DFT results

r²SCAN gives SnNi2Y2 (Immm) a theoretical bandgap energy of 0.00 eV. r²SCAN gives ordered ScSb0.75As0.25 (Cmmm) a Fermi-level density of states g(EF) in the presence of SOC of 0.14 per eV per atom. r²SCAN gives YSeO3F (P2_1/c) a strongest IR peak position of 742 cm^-1, an integrated intensity of the strongest infrared absorption band of 609 km/mol, an IR intensity summed over all modes of 3517 km/mol and a max. polar LO freq. of 872 cm^-1. r²SCAN+rVV10 gives C16H17CuNO4S (P-1) a magnitude of the Cu quadrupole coupling constant of 89.3 MHz, a highest-frequency Cu NQR line of 44.6 MHz, an EFG Vzz (S) of -23.6 ×10²¹ V/m², an EFG asymmetry parameter η at the S site of 0.77, a magnitude of the S quadrupole coupling constant of 39.6 MHz and a highest-frequency S NQR line of 21.6 MHz. r²SCAN+rVV10 predicts that Ag2BaSiSe4 (I-42m) has a percent expansion of the a axis for 1% volume expansion of 0.15 and a percentage change in lattice constant c for a volume change of 1% of 0.70. r²SCAN+rVV10 predicts that C10H10O2 (P-1) has a shear modulus of 7.3 GPa, a Young's modulus E of 18.8 GPa, a Poisson ratio of 0.30, a volumetric mass density of 1.37 g/cm^3, a hydrostatic bulk modulus of 13.2 GPa and a universal elastic anisotropy (AU) of 3.4. TPSS predicts that HfIr3 (Pm-3m) has an electronic density of states near the Fermi level (within about 0.2 eV) of 0.683 states/eV per atom and a mean magnitude of the group velocity on the Fermi surface of 4.936 10⁵ m/s. HSE06 gives Cr on Tb's site in BaTb2S4 (Pnma) (remark: 4f levels left out) a (-/0) acceptor level above the valence band of 2.04 eV and a (-/0) acceptor level below the conduction band of 0.54 eV. r²SCAN gives Eu2LiGe3 (Pnnm) a C11 of 101 GPa, a C12 of 22.6 GPa, a C13 of 28.4 GPa, a C22 of 96.6 GPa, a C23 of 19.0 GPa and a C33 of 93.6 GPa. r²SCAN + SOC predicts that holes in Al2SnO(BO3)2 (R32) (remark: The holes are so heavy that they may hop rather than move in bands, which the calculation assumes) has a maximum PF/τ at 300 K of 14 ×10¹⁰ W/(m K² s), a maximum PF/τ at 600 K of 13 ×10¹⁰ W/(m K² s) and a maximum PF/τ at 900 K of 11 ×10¹⁰ W/(m K² s). PBEsol+SOC predicts that YSi2Ge2 (P-3m1) has an electronic density of states near the Fermi level (within about 0.2 eV) of 0.537 states/eV per atom. r²SCAN predicts that RhFe2 (Cmcm) has a Fermi-level density of states of 0.39 per eV per atom. r²SCAN+rVV10 shifted to the HSE06 gap gives Ba6P3Br2Cl (P-3m1) a theoretical absorption edge offset above Eg of 0.01 eV, a direct optical absorption onset E_onset at 10 μm⁻¹ of 2.54 eV, a direct optical absorption coefficient α at λ = 589 nm of 6.0 per μm and an ideal PCE at 0.5 μm absorber thickness (direct transitions only) of 25.0 %. r²SCAN+rVV10 gives R-3m LiRhO2(0001) on P63/mmc MoS2(0001) an ideal work of separation (W_sep) of 0.53 J m⁻², a minimum interfacial distance of 2.71 Å and an interface dipole barrier of -1.52 eV. r²SCAN+U predicts that ReCoSr2O6 (R-3) has a phonon band centre of 293 cm^-1, a Debye temperature from the first moment of the phonon density of states of 562 K, a largest phonon band gap of 35 cm^-1, a zero-point energy (ZPE) of 54.4 meV per atom and an isochoric specific heat capacity (298 K) of 0.398 J g⁻¹ K⁻¹. r²SCAN + SOC predicts that HfGeTe (P4/nmm) (remark: The undoped crystal's own electrons and holes change the coefficient by 10 μV/K or more up to 10²¹ per cm³ at 300 K, up to 10²¹ at 600 K and up to 10²¹ at 900 K, and the second set's often at heavier doping and lower temperature too. Those values, of which some even have their sign reversed, hang on the overlap, and on giving electrons and holes the same relaxation time. r2SCAN can close a real gap. HSE06 gives these bands no gap) has a Seebeck coefficient at zero doping and 600 K with 1/τ(E) ∝ DOS(E) of 10 uV/K and a Seebeck coefficient at zero doping and 900 K with 1/τ(E) ∝ DOS(E) of 17 uV/K.